TbCoSi2 in Cmcm | r2SCAN | resistivity rise at 300 K: 0.38 % per K | resistivity at 77 K: 3.6 μΩ cm | resistivity of 8nm wire along best of three axes at 300 K: 23 μΩ cm | current weighted mean free path at 300 K: 5.3 nm | Drude lifetime at 300 K: 9.0 fs | electronic thermal conductivity by Wiedemann Franz at 300 K: 29 W/(m K)
TaCo3 on 6H-SiC(0001) | r2SCAN | interface energy: 1.22 J/m²
CaRu2 in P63/mmc | r2SCAN | nearest neighbours (Ru–Ru): 2.56 Å | nearest neighbours (Ca–Ru): 3.10 Å
In3PS3 in Cm, on the lattice of In3AsS3 | PBEsol | lowest optical phonon at the zone centre (negative if imaginary): 38.90 cm⁻¹
full-Heusler Fe2VAl, holes | r²SCAN with spin–orbit coupling (remark: The undoped crystal's own electrons and holes change the coefficient by 10 μV/K or more up to 10¹⁹ per cm³ at 300 K, up to 10²⁰ at 600 K and up to 10²⁰ at 900 K, and the second set's often at heavier doping and lower temperature too. Those values, of which some even have their sign reversed, hang on the gap, and on giving electrons and holes the same relaxation time) | Seebeck coefficient at 600 K (doping 1e+18 per cm³): -84 μV/K | Seebeck coefficient at 600 K (doping 1e+19 per cm³): -38 μV/K | Seebeck coefficient at 600 K (doping 1e+20 per cm³): 209 μV/K | Seebeck coefficient at 600 K (doping 1e+21 per cm³): 131 μV/K
CuAlSe2 (101) surface in P42/m, Se termination above AlSe, from the bulk band edges | HSE06 | surface ionization energy: 6.52 eV
Y8InSb3Te4 in R-3m | MACE-MPA-0 (machine-learned potential) | lowest optical phonon at the zone centre (negative if imaginary): 52.12 cm⁻¹
Hf2FePtBi2 in I-42d, at 600 kelvin | r2SCAN | frequency below which heat is carried (50%): 47 cm-1 | frequency below which heat is carried (90%): 107 cm-1
TlUO3 in Pm-3m | r²SCAN+U | sizes of spin moments (with spin-orbit coupling, U): 0.87 μB
delafossite AgRhO2 | r2SCAN | specific heat at 300 K: 0.320 J/(g K)
Cd3HgS2Se2 in R3m | PET-OMat-S (machine-learned potential) | elastic constant C44: 13.40 GPa | Poisson's ratio (Hill average): 0.350 | longitudinal speed of sound in a polycrystal: 3.499 km/s | transverse speed of sound in a polycrystal: 1.679 km/s | elastic Debye temperature: 184.7 K
NiPd in C2/m | r2SCAN | magnetisation: 0.52 T | spin polarisation at Fermi level: -77 %
Mg4NiGa3 in Pmm2 | r2SCAN | elastic constant (C44): 60.1 GPa | elastic constant (C55): 19.4 GPa | elastic constant (C66): 37.5 GPa
La3HfBi5 in P63/mcm | r²SCAN+rVV10 | mean Bader charge (La): 1.45 e | mean Bader charge (Hf): 1.27 e | mean Bader charge (Bi): -1.12 e
Hf4Rh3Cu in I4/mmm | r2SCAN | states at the Fermi level: 0.70 per eV per atom
Tb3Cu4Si4 in Immm | r2SCAN | reflectance (450 nm): 47 % | reflectance (550 nm): 45 % | reflectance (633 nm): 49 % | reflectance (650 nm): 50 %
AuBiS2 in R-3m | PBEsol | elastic constant C13: 57.64 GPa | elastic constant C33: 157.4 GPa | elastic constant C44: 4.22 GPa | Poisson's ratio (Hill average): 0.418 | longitudinal speed of sound in a polycrystal: 3.024 km/s | transverse speed of sound in a polycrystal: 1.133 km/s
TlPuVO6 in C2 | r²SCAN shifted to the HSE06 gap | computed onset above band gap: 0.12 eV | onset of direct absorption at 10 per μm: 3.81 eV | direct absorption at 589 nm: 0.00 per μm | efficiency of an ideal solar cell 0.5 μm thick by direct absorption: 6.4 %
TlCuIrBr6 in C2 | HSE06 | sizes of the largest moments within atomic spheres (Cu): 0.58 μB
Fe9O10 in P-1 | HSE06 | sizes of the largest moments within atomic spheres (Fe): 3.96 μB | sizes of the largest moments within atomic spheres (O): 0.15 μB
BaNi2(PO4)2 in R-3 | r²SCAN+U | mean Bader charge (Ba): 1.71 e | mean Bader charge (Ni): 1.40 e | mean Bader charge (P): 3.85 e | mean Bader charge (O): -1.53 e
Li2CeNpF8 in I-4 | HSE06 | computed band gap: 3.79 eV
ZnGaAlTe4 in I-4, holes | r²SCAN with spin–orbit coupling | Seebeck coefficient at 600 K (doping 1e+18 per cm³): 581 μV/K | Seebeck coefficient at 600 K (doping 1e+19 per cm³): 384 μV/K | Seebeck coefficient at 600 K (doping 1e+20 per cm³): 198 μV/K | Seebeck coefficient at 600 K (doping 1e+21 per cm³): 73 μV/K
LuCr4Al8 in I4/mmm | r2SCAN | electrons per atom (filled shells, Al 3p): 2.2 | band centre from the Fermi level (filled shells, Al 3p): -3.72 eV